DFT results

## CaTiPt₂In [I-4m2]
HSE06 results
unit-cell volume (Z = 2): 207.8 Å³

## Nd₇O₈Te₂ [I4mm]
r²SCAN+D4 results
unit-cell volume: 725.2 Å³
number of formula units Z: 2

## Zr2Al [I4/mcm]
HISS+SOC results
unit-cell volume: 252.7 Å³
number of formula units Z: 4

## Nb2Se [C2/m]
r2SCAN results
unit-cell volume: 455.0 Å³
number of atoms in the cell: 24
volume per atom: 18.96 Å³

## LaRh₃B [Pm-3m]
r²SCAN+rVV10 results
unit-cell volume (5 atoms): 76.82 Å³

## KW₂O₆ [P4/mmm]
r2SCAN results
unit-cell volume: 114.9 Å³
number of atoms in the cell: 9

## hexagonal diamond elemental silicon
r2SCAN results
unit-cell volume: 80.46 Å³
number of atoms in the cell: 4
volume per atom: 20.12 Å³

## Li2NiGe3 [P63/mmc]
r2SCAN results
unit-cell volume (Z = 2): 184.1 Å³

## Ag₂CS₃ [P2₁/m]
HSE06+D3(BJ) results
unit-cell volume (12 atoms): 234.3 Å³
volume per atom: 19.52 Å³

## TaV5O12 [C2/m]
PBEsol results
unit-cell volume (36 atoms): 362.0 Å³

## Sr2TiTaO6 [I4/m]
r2SCAN results
unit-cell volume (20 atoms): 250.4 Å³

## MnCo₃Si₄ [R3]
r2SCAN results
unit-cell volume (hexagonal axes): 259.2 Å³
number of formula units Z: 3

## Cr₂Ga [I4/mmm]
PBEsol results
unit-cell volume: 72.54 Å³
number of formula units Z: 2

## MgScIrRh [F-43m]
PBEsol results
unit-cell volume: 246.7 Å³
number of atoms in the cell: 16
volume per atom: 15.42 Å³

## RuNb₃O₈ [Immm]
PBEsol results
unit-cell volume (24 atoms): 271.9 Å³

## Rb₂CoF₆ [Fm-3m]
CHGNet 0.3.0 (machine-learned potential) results
unit-cell volume: 638.2 Å³
number of atoms in the cell: 36

## nickel subsulphide (Ni₃S₂) [R32]
PET-OMat (a learned potential that was trained on PBE), at its own relaxed structure and not DFT's results
unit-cell volume (hexagonal axes): 200.2 Å³
number of formula units Z: 3

## BaPbSe₂ [P4/mmm]
LDA results
unit-cell volume: 124.1 Å³
number of atoms in the cell: 4
volume per atom: 31.03 Å³

## Sr₆N₂OF₃ [C2/m]
SevenNet-0 (machine-learned potential) results
unit-cell volume (24 atoms): 457.3 Å³

## CoIr₃Ge₄ [Pm]
PBEsol results
unit-cell volume: 118.4 Å³
number of atoms in the cell: 8

## ScAl₃N₄ [P3m1]
r2SCAN results
unit-cell volume: 91.05 Å³
number of formula units Z: 1
volume per atom: 11.38 Å³

## Sc₃CoGa₃Ge₂ [P-62m]
SG4 results
unit-cell volume (Z = 1): 147.1 Å³

## Al₇P₂As₃Sb₂ [R3m]
PBEsol results
unit-cell volume (hexagonal axes, Z = 3): 1000 Å³

## TaNbRe₂ [Fm-3m]
r2SCAN results
unit-cell volume: 259.4 Å³
number of formula units Z: 4

## CrPt₅ [P4/mmm]
r2SCAN results
unit-cell volume (6 atoms): 90.31 Å³

## Sr2IrPtCN [F222]
MACE-MPA-0 (machine-learned potential) results
unit-cell volume (Z = 8): 949.6 Å³
volume per atom: 19.78 Å³

## W₃MoCo₂ [Fmm2]
PET-OMat-S (machine-learned potential) results
unit-cell volume: 339.3 Å³
number of formula units Z: 4

## Cd₃Mg₃S₅Te [P3m1]
r2SCAN results
unit-cell volume (12 atoms): 305.7 Å³
volume per atom: 25.47 Å³

## Pb₃MnBr₈ [C222]
r²SCAN+U+rVV10 results
unit-cell volume (24 atoms): 842.2 Å³

## Ta₃Mo₅ [I4mm]
r2SCAN results
unit-cell volume: 262.6 Å³
number of formula units Z: 2

## Na3Cu2SiP3 [Pmmn]
r²SCAN+rVV10 results
unit-cell volume (18 atoms): 310.7 Å³

## CdMnS₂ [P-3m1]
SevenNet-l3i5 (machine-learned potential) results
remark: not the ground state
unit-cell volume: 77.71 Å³
number of atoms in the cell: 4